Calculated properties

According to r2SCAN+SOC, tetragonal ordered CdGe0.5Si0.5P2 (space group I-4) has a Seebeck coefficient Sa of the undoped material at 900 K of -184 μV K⁻¹ and a Seebeck coefficient along c at zero doping and T = 900 K of -190 μV K⁻¹.

According to r2SCAN+SOC, monoclinic BaPd2Se4 (space group P21/m) (remark: The undoped crystal's own electrons and holes change the coefficient by 10 μV/K or more up to 10¹⁸ per cm³ at 600 K and up to 10¹⁹ at 900 K, and the second set's often at heavier doping and lower temperature too. Those values, of which some even have their sign reversed, hang on the gap, and on giving electrons and holes the same relaxation time. r2SCAN usually makes a gap too narrow. HSE06 gives these bands a gap of 1.09 eV) has an intrinsic Seebeck coefficient at 600 K of -296 μV K⁻¹ and an intrinsic Seebeck coefficient at 900 K of -247 μV K⁻¹.

At the HSE06+SOC level, tetragonal YTOS (space group I4/mmm) shows an intrinsic Seebeck coefficient at 900 K of -234 μV K⁻¹.

At the r2SCAN+SOC level, orthorhombic lead sesquioxide (space group Cmcm) (remark: The undoped crystal's own electrons and holes change the coefficient by 10 μV/K or more up to 10¹⁸ per cm³ at 900 K, and the second set's often at heavier doping and lower temperature too. Those values hang on the gap, and on giving electrons and holes the same relaxation time. r2SCAN usually makes a gap too narrow. HSE06 gives these bands a gap of 1.86 eV) shows a Seebeck coefficient Sa of the undoped material at 900 K of -366 μV K⁻¹ and an undoped thermopower at 900 K with ∇T along b of -618 μV K⁻¹.

At the HSE06+SOC level, monoclinic In2GeSe4 (space group C2/m) shows an undoped thermopower at 300 K with ∇T along the direction of best electrical conduction of -201 μV K⁻¹, an undoped thermopower at 600 K with ∇T along the direction of best electrical conduction of -48 μV K⁻¹, an undoped thermopower at 900 K with ∇T along the direction of best electrical conduction of -19 μV K⁻¹, an intrinsic S at T = 300 K along the principal axis with the second-largest σ of 151 μV K⁻¹, an intrinsic S at T = 600 K along the principal axis with the second-largest σ of 59 μV K⁻¹ and an intrinsic S at T = 900 K along the principal axis with the second-largest σ of 36 μV K⁻¹.

At the r2SCAN+SOC level, monoclinic Sr2Sb2O2S3 (space group C2/m) shows an intrinsic Seebeck coefficient at 600 K of -79 μV K⁻¹ and an intrinsic Seebeck coefficient at 900 K of -4 μV K⁻¹.

According to r2SCAN+SOC, tetragonal BeZnGe2As4 (space group I-42m) (remark: The undoped crystal's own electrons and holes change the coefficient by 10 μV/K or more up to 10¹⁹ per cm³ at 300 K, up to 10²⁰ at 600 K and up to 10²⁰ at 900 K, and the second set's often at heavier doping and lower temperature too. Those values, of which some even have their sign reversed, hang on the gap, and on giving electrons and holes the same relaxation time. r2SCAN can close a real gap. HSE06 gives these bands a gap of 0.37 eV) has a Seebeck coefficient Sa of the undoped material at 300 K of -65 μV K⁻¹, a Seebeck coefficient Sa of the undoped material at 600 K of -59 μV K⁻¹, a Seebeck coefficient Sa of the undoped material at 900 K of -55 μV K⁻¹, a Seebeck coefficient along c at zero doping and T = 300 K of -86 μV K⁻¹, a Seebeck coefficient along c at zero doping and T = 600 K of -56 μV K⁻¹ and a Seebeck coefficient along c at zero doping and T = 900 K of -36 μV K⁻¹.

According to r2SCAN+SOC, orthorhombic K2CuVS4 (space group Fddd) (remark: The undoped crystal's own electrons and holes change the coefficient by 10 μV/K or more up to 10¹⁸ per cm³ at 900 K, and the second set's often at heavier doping and lower temperature too. Those values hang on the gap, and on giving electrons and holes the same relaxation time. r2SCAN usually makes a gap too narrow. HSE06 gives these bands a gap of 2.29 eV) has a Seebeck coefficient Sa of the undoped material at 900 K of 466 μV K⁻¹ and an undoped thermopower at 900 K with ∇T along b of -217 μV K⁻¹.